Within r2SCAN with spin–orbit coupling, electrons in the conduction band of Ba₃Si₄ in P4₂/mnm (remark: The undoped crystal's own electrons and holes change the coefficient by 10 μV/K or more up to 10¹⁹ per cm³ at 300 K, up to 10²⁰ at 600 K and up to 10²⁰ at 900 K, and the second set's often at heavier doping and lower temperature too. Those values hang on the gap, and on giving electrons and holes the same relaxation time. r2SCAN usually makes a gap too narrow. HSE06 gives these bands a gap of 0.33 eV) is found to have a highest power factor over relaxation time (with a coefficient of at least 100 microvolt per K, 300 K) of 3.4 ×10¹⁰ W/(m K² s). Within r2SCAN with spin–orbit coupling, electrons in the conduction band of LaAuTeS in R3̄m (remark: The undoped crystal's own electrons and holes change the coefficient by 10 μV/K or more up to 10¹⁹ per cm³ at 300 K, up to 10¹⁹ at 600 K and up to 10¹⁹ at 900 K, and the second set's often at heavier doping and lower temperature too. Those values hang on the gap, and on giving electrons and holes the same relaxation time. r2SCAN can close a real gap) is found to have a highest power factor over relaxation time (300 K) of 3.5 ×10¹⁰ W/(m K² s), a highest power factor over relaxation time (600 K) of 5.0 ×10¹⁰ W/(m K² s) and a highest power factor over relaxation time (900 K) of 6.4 ×10¹⁰ W/(m K² s). Within r2SCAN with spin–orbit coupling, electrons in CaZn2Sb2 in P-3m1 (remark: The undoped crystal's own electrons and holes change the coefficient by 10 μV/K or more up to 10¹⁹ per cm³ at 300 K, up to 10¹⁹ at 600 K and up to 10²⁰ at 900 K, and the second set's often at heavier doping and lower temperature too. Those values hang on the overlap, and on giving electrons and holes the same relaxation time. r2SCAN can close a real gap. HSE06 gives these bands a gap of 0.27 eV) is found to have a highest power factor over relaxation time (300 K) of 12 ×10¹⁰ W/(m K² s), a highest power factor over relaxation time (600 K) of 37 ×10¹⁰ W/(m K² s) and a highest power factor over relaxation time (900 K) of 68 ×10¹⁰ W/(m K² s). P-type carriers in Ba₂Si₃O₈ in P2₁ was studied in r2SCAN with spin–orbit coupling (remark: The holes are so heavy that they may hop rather than move in bands, which the calculation assumes), where its highest power factor over relaxation time (300 K) equals 1.1 ×10¹⁰ W/(m K² s), its highest power factor over relaxation time (600 K) equals 1.0 ×10¹⁰ W/(m K² s) and its highest power factor over relaxation time (900 K) equals 1.0 ×10¹⁰ W/(m K² s). Within HSE06 with spin–orbit coupling, electrons in the conduction band of BiSiTe₃ in P3̄1m is found to have a highest power factor over relaxation time (with a coefficient of at least 100 microvolt per K, 300 K) of 1.8 ×10¹⁰ W/(m K² s), a highest power factor over relaxation time (with a coefficient of at least 100 microvolt per K, 600 K) of 6.0 ×10¹⁰ W/(m K² s) and a highest power factor over relaxation time (with a coefficient of at least 100 microvolt per K, 900 K) of 24 ×10¹⁰ W/(m K² s). Within r2SCAN with spin–orbit coupling, holes in GaVO4 in Cmcm is found to have a highest power factor over relaxation time (300 K) of 6.9 ×10¹⁰ W/(m K² s), a highest power factor over relaxation time (600 K) of 21 ×10¹⁰ W/(m K² s) and a highest power factor over relaxation time (900 K) of 32 ×10¹⁰ W/(m K² s). Electrons in the conduction band of Cu₂GeS₃ in Imm2 was studied in HSE06 with spin–orbit coupling, where its highest power factor over relaxation time (300 K) equals 9.4 ×10¹⁰ W/(m K² s), its highest power factor over relaxation time (600 K) equals 29 ×10¹⁰ W/(m K² s) and its highest power factor over relaxation time (900 K) equals 48 ×10¹⁰ W/(m K² s). P-type carriers in ordered Cs₀.₅K₀.₅ClO₄ in R3̄m was studied in HSE06 with spin–orbit coupling (remark: The holes are so heavy that they may hop rather than move in bands, which the calculation assumes), where its highest power factor over relaxation time (300 K) equals 9.6 ×10¹⁰ W/(m K² s), its highest power factor over relaxation time (600 K) equals 9.0 ×10¹⁰ W/(m K² s) and its highest power factor over relaxation time (900 K) equals 7.5 ×10¹⁰ W/(m K² s). Electrons in the conduction band of CdSnSbP in I2₁2₁2₁ was studied in r2SCAN with spin–orbit coupling (remark: The undoped crystal's own electrons and holes change the coefficient by 10 μV/K or more up to 10¹⁸ per cm³ at 600 K and up to 10¹⁹ at 900 K, and the second set's often at heavier doping and lower temperature too. Those values hang on the gap, and on giving electrons and holes the same relaxation time. r2SCAN usually makes a gap too narrow. HSE06 gives these bands a gap of 0.28 eV), where its highest power factor over relaxation time (with a coefficient of at least 100 microvolt per K, 600 K) equals 9.3 ×10¹⁰ W/(m K² s). Electrons in the conduction band of half-Heusler ScNiBi in F4̄3m was studied in HSE06 with spin–orbit coupling, where its highest power factor over relaxation time (300 K) equals 19 ×10¹⁰ W/(m K² s), its highest power factor over relaxation time (600 K) equals 48 ×10¹⁰ W/(m K² s) and its highest power factor over relaxation time (900 K) equals 81 ×10¹⁰ W/(m K² s). Electrons in the conduction band of DyRh₃C in Pm3̄m was studied in r2SCAN with spin–orbit coupling (remark: The undoped crystal's own electrons and holes change the coefficient by 10 μV/K or more up to 10²¹ per cm³ at 300 K, up to 10²¹ at 600 K and up to 10²¹ at 900 K, and the second set's often at heavier doping and lower temperature too. Those values hang on the overlap, and on giving electrons and holes the same relaxation time. r2SCAN can close a real gap. In the DFT code and without spin-orbit coupling, HSE06 gives these bands no gap), where its highest power factor over relaxation time (300 K) equals 1.2 ×10¹⁰ W/(m K² s), its highest power factor over relaxation time (600 K) equals 4.5 ×10¹⁰ W/(m K² s) and its highest power factor over relaxation time (900 K) equals 7.4 ×10¹⁰ W/(m K² s). P-type carriers in Zn₃Se₂S in Cc was studied in r2SCAN with spin–orbit coupling, where its highest power factor over relaxation time (with a coefficient of at least 100 microvolt per K, 300 K) equals 7.9 ×10¹⁰ W/(m K² s). Within HSE06 with spin–orbit coupling, electrons in the conduction band of Li₂Nb₄O₁₁ in C2/c is found to have a highest power factor over relaxation time (300 K) of 15 ×10¹⁰ W/(m K² s) and a highest power factor over relaxation time (600 K) of 21 ×10¹⁰ W/(m K² s). Electrons in the conduction band of GaZr₂(PO₄)₃ in R3̄c was studied in HSE06 with spin–orbit coupling (remark: The electrons are so heavy that they may hop rather than move in bands, which the calculation assumes), where its highest power factor over relaxation time (300 K) equals 7.7 ×10¹⁰ W/(m K² s), its highest power factor over relaxation time (600 K) equals 8.1 ×10¹⁰ W/(m K² s) and its highest power factor over relaxation time (900 K) equals 8.7 ×10¹⁰ W/(m K² s). Electrons in the conduction band of AgCuHgSiS₄ in I4̄ was studied in HSE06 with spin–orbit coupling, where its highest power factor over relaxation time (with a coefficient of at least 100 microvolt per K, 300 K) equals 1.9 ×10¹⁰ W/(m K² s), its highest power factor over relaxation time (with a coefficient of at least 100 microvolt per K, 600 K) equals 5.2 ×10¹⁰ W/(m K² s) and its highest power factor over relaxation time (with a coefficient of at least 100 microvolt per K, 900 K) equals 26 ×10¹⁰ W/(m K² s). Electrons in the conduction band of La₂Si₂O₇ in C2/m was studied in HSE06 with spin–orbit coupling, where its highest power factor over relaxation time (with a coefficient of at least 100 microvolt per K, 300 K) equals 3.2 ×10¹⁰ W/(m K² s) and its highest power factor over relaxation time (with a coefficient of at least 100 microvolt per K, 600 K) equals 8.5 ×10¹⁰ W/(m K² s).